Hf4IrAu [P4/mmm], +3% uniaxial strain along [001] | LDA (remark: doubtful) | energy relative to the unstrained cell: 5.408 meV/atom
In3PAsSb [Pm], +2% biaxial strain in the (001) plane | PET-OMAD-S (machine-learned potential) | energy relative to the unstrained cell: 7.279 meV/atom | mean in-plane stress, positive in tension: 1.936 GPa
Cd4MgZnSe5Te [Cm], -3% biaxial strain in the (001) plane | LDA | energy relative to the unstrained cell: 11.09 meV/atom | mean in-plane stress, positive in tension: -2.207 GPa
AlN [F-43m], -1.5% biaxial strain in the (001) plane | MEAM (force field) | energy relative to the unstrained cell: 2.992 meV/atom | mean in-plane stress, positive in tension: -3.184 GPa
PtNi2Cu3 [Amm2], +1.12% shear strain between [001] and [100] | EAM (force field) | energy relative to the unstrained cell: 0.202 meV/atom | shear stress: 0.500 GPa
Ba4SeTe3 [Pmmm], -1.6% biaxial strain in the (001) plane | SevenNet-l3i5 (machine-learned potential) | energy relative to the unstrained cell: 2.768 meV/atom | mean in-plane stress, positive in tension: -0.676 GPa
V2MoO6 [P-31m], +3.6% biaxial strain in the (0001) plane | CHGNet 0.3.0 (machine-learned potential) | energy relative to the unstrained cell: 5.586 meV/atom | mean in-plane stress, positive in tension: 6.690 GPa
RuAl2 [Fddd], -3% biaxial strain in the (001) plane, other dimensions held | PET-MAD-S 1.6 (machine-learned potential) | energy relative to the unstrained cell: 31.62 meV/atom | mean in-plane stress, positive in tension: -13.30 GPa
Pb2CdS3 [I4/mmm], +1.5% biaxial strain in the (110) plane | SevenNet-0 (machine-learned potential) | energy relative to the unstrained cell: 3.017 meV/atom | mean in-plane stress, positive in tension: 1.181 GPa
Ca2LaNbO6 [P2_1/c], +1% uniaxial strain along [001] | PET-MAD-S 1.6 (machine-learned potential) | energy relative to the unstrained cell: 0.507 meV/atom | uniaxial stress, positive in tension: 1.150 GPa
Sn4Ge2Se3Te3 [P2/m], +1% biaxial strain in the (001) plane, other dimensions held | PBEsol | energy relative to the unstrained cell: 1.822 meV/atom | mean in-plane stress, positive in tension: 1.141 GPa
Bi3SbV4O16 [P2], -0.8% biaxial strain in the (100) plane | PBEsol | energy relative to the unstrained cell: 0.880 meV/atom | mean in-plane stress, positive in tension: -1.073 GPa
Si5C3Ge2 [I-4m2], -0.8% biaxial strain in the (001) plane | r2SCAN (remark: doubtful) | energy relative to the unstrained cell: 0.834 meV/atom
Mg2ZnO3 [Immm], +2.4% shear strain between [010] and [100] | rigid-ion Morse (force field) | energy relative to the unstrained cell: 1.868 meV/atom | shear stress: 2.662 GPa
silver aluminium selenide [P3m1], +1.5% uniaxial strain along [1-100] | PBEsol | energy relative to the unstrained cell: 1.093 meV/atom | uniaxial stress, positive in tension: 1.127 GPa
Hg5S3Se2 [Cm], +2.4% uniaxial strain along [010], other dimensions held | vdW-DF-C09 | energy relative to the unstrained cell: 3.770 meV/atom | uniaxial stress, positive in tension: 1.793 GPa
C2Cl4N3P [Cmcm], +1.5% biaxial strain in the (010) plane, other dimensions held | PET-OMat-S+D3(BJ) (machine-learned potential) | energy relative to the unstrained cell: 0.516 meV/atom | mean in-plane stress, positive in tension: 0.266 GPa
SiC2N4 [Pn-3m], +3% biaxial strain in the (001) plane | PBEsol | energy relative to the unstrained cell: -0.429 meV/atom | mean in-plane stress, positive in tension: -0.254 GPa
LaZnAl [P6_3mc], +1.12% shear strain between [11-20] and [1-100] | PBEsol | energy relative to the unstrained cell: 0.367 meV/atom | shear stress: 0.467 GPa
Fe2WCSn [P4/mmm], +2% biaxial strain in the (001) plane, other dimensions held | PET-OMat-S (machine-learned potential) | energy relative to the unstrained cell: 12.19 meV/atom | mean in-plane stress, positive in tension: 6.936 GPa
zincblende aluminum phosphide, +1.5% biaxial strain in the (111) plane | PBEsol | energy relative to the unstrained cell: 5.246 meV/atom | mean in-plane stress, positive in tension: 2.687 GPa
SnSi2Ge3 [I-4m2], -2% uniaxial strain along [001] | GFN1-xTB (tight binding) | energy relative to the unstrained cell: 1.796 meV/atom | uniaxial stress, positive in tension: -1.146 GPa
Nb2Pd3 [Immm], -3% uniaxial strain along [010] | MACE-MPA-0 (machine-learned potential) | energy relative to the unstrained cell: 6.437 meV/atom | uniaxial stress, positive in tension: -4.067 GPa
Ag3CuCl4 [I-42m], +1.2% biaxial strain in the (100) plane | MACE-MPA-0 (machine-learned potential) | energy relative to the unstrained cell: 0.311 meV/atom | mean in-plane stress, positive in tension: 0.167 GPa
Ga8P4As3Sb [P3m1], +1% uniaxial strain along [11-20] | PET-OMAD-S (machine-learned potential) | energy relative to the unstrained cell: 0.633 meV/atom | uniaxial stress, positive in tension: 0.920 GPa
La4Ti3O12 [R-3], -1.2% biaxial strain in the (11-20) plane | r2SCAN | energy relative to the unstrained cell: 3.434 meV/atom | mean in-plane stress, positive in tension: -3.807 GPa
VNbO4 [P2_1/m], +6.75% shear strain between [001] and [100] | PET-OMat-S (machine-learned potential) | energy relative to the unstrained cell: 4.570 meV/atom | shear stress: 1.169 GPa
weberite-type La3TaO7 [Cmcm], -3% uniaxial strain along [010] | PET-MAD-S 1.6+D3(BJ) (machine-learned potential) | energy relative to the unstrained cell: 5.504 meV/atom | uniaxial stress, positive in tension: -4.137 GPa
Hg3SeTe2 [I-4m2], -2.25% uniaxial strain along [100] | Stillinger-Weber (force field) | energy relative to the unstrained cell: 2.179 meV/atom | uniaxial stress, positive in tension: -0.949 GPa
magnesium cyanamide [P6_3/mmc], -1.2% uniaxial strain along [1-100] | SevenNet-l3i5 (machine-learned potential) | energy relative to the unstrained cell: 0.510 meV/atom | uniaxial stress, positive in tension: -1.216 GPa
Hg2Zn5S7 [I-4m2], -1% biaxial strain in the (001) plane | Stillinger-Weber (force field) | energy relative to the unstrained cell: 1.125 meV/atom | mean in-plane stress, positive in tension: -0.819 GPa
Ga2AlPSb2 [P3m1], +2% biaxial strain in the (10-10) plane, other dimensions held | HISS | energy relative to the unstrained cell: 10.36 meV/atom | mean in-plane stress, positive in tension: 3.081 GPa